Computed values

When Sc3SnN (Pm-3m) is calculated with r²SCAN, the average volume per atom is 17.6 Å³ per atom. When La2CoRhO6 (P2_1/c) is calculated with r²SCAN+U, the average volume per atom is 12.4 Å³ per atom. We ran r²SCAN+rVV10 on CsBa4LaSi6 (Pmmn) and found that its average volume per atom is 31.0 Å³ per atom. We ran r²SCAN+SOC on VMoIrAu (Pmmm) and found that its average volume per atom is 14.8 Å³ per atom.